Task: estimate the HSE06 result for ordered RbIBr0.5Cl0.5 (Cm).
Answer: calculated band gap 3.05 eV

Task: estimate the r2SCAN+U result for Mn2 Nb3 O12 V1 (Pc).
Answer: calculated band gap 1.49 eV

Q: What does HSE06 give for Pb3AlF9·H2O (P-1)?
A: The calculated band gap is 6.22 eV.

Task: estimate the r2SCAN+rVV10 result for CsKC14Bi6 (P6).
Answer: calculated band gap 0.00 eV

Q: What does LDA give for tetragonal YC2 (uniaxial [110] strain of +1%)?
A: The calculated band gap is 0.00 eV.
In experiments on unstrained YC2 (CaC2 type (C11a), body-centred tetragonal, I4/mmm), the band gap is 0 eV (a metal, no gap).

Task: estimate the r2SCAN50 result for Ca4 N4 Ti1 (P-1).
Answer: calculated band gap 5.01 eV

Task: estimate the HSE06 result for Co1 Cu1 Ni2 Pd4 (P4mm) ((001)-plane biaxial strain: +2%, cell clamped out of plane) (remark: doubtful: it relaxed to a cell whose proportions differ from the given one's by over 8%).
Answer: calculated band gap 0.00 eV

Q: What does LDA give for Al1 Co2 Ir1 Pt2 (P4mm)?
A: The calculated band gap is 0.00 eV.

Q: What does HSE06 give for Cu2 S1 Se3 Si1 Zn1 (Cm)?
A: The calculated band gap is 1.78 eV.

Task: estimate the HSE06 result for Ir1 La1 Sb2 (P4/nmm).
Answer: calculated band gap 0.00 eV

Q: What does HSE06 give for Cr1 Fe1 O8 V2 (C2/m)?
A: The calculated band gap is 3.02 eV.

Task: estimate the HSE06 result for Ca3EuBr8 (R-3m).
Answer: calculated band gap 3.04 eV

Q: What does HSE06 give for I1 La1 Te1 (Pmmn)?
A: The calculated band gap is 2.58 eV.

Task: estimate the PBEsol result for ordered Zr0.5Ti0.5MoSi (Pmn21).
Answer: calculated band gap 0.00 eV

Q: What does HSE06 give for C12H14CdI2N2 (C2/c)?
A: The calculated band gap is 4.33 eV.

Q: What does HSE06 give for TiHf2VO8 (C222) (remark: doubtful)?
A: The calculated band gap is 1.79 eV.